crystal & space group & method & contrast between the electrons' and the holes' directions in r2SCAN \\
\hline
trigonal ordered InAs$_{0.5}$P$_{0.5}$ & P3m1 & derived from a calculation of effective masses (r2SCAN on HSE06+D3's structure, without spin-orbit coupling) & 10.6 \\